Calculated properties

Crystal; Symmetry; Functional; Remark; Calculated band-gap energy [eV]
cubic LiCu2Si (lithium copper silicide); Fm-3m; r2SCAN; -; 0.00
tetragonal ordered ZnSe0.8Te0.2; I-4m2; HSE06; -; 2.00
perovskite thulium nickelate; Pnma; HSE06; 4f levels left out; 0.11
Lu6Cr3Th11O40; P-42m; HSE06; -; 3.40
Sr2Ir3Zn9; C2/c; r2SCAN; -; 0.00
LiSrP; P-6m2; LDA; -; 0.74
CaSrTi2O6; P4/mmm; r2SCAN; -; 2.30
In3AlSb4; Pmm2; r2SCAN; -; 0.46